DFT results

## UZrC2 (space group R-3m)
LDA results
volume of the unit cell (hexagonal axes, Z = 3): 161.6 Å³
volume per atom: 13.47 Å³

## Mg2Mn3TiS8 (space group C2/m)
r2SCAN results
volume of the unit cell: 551.6 Å³
number of formula units Z: 2
volume per atom: 19.70 Å³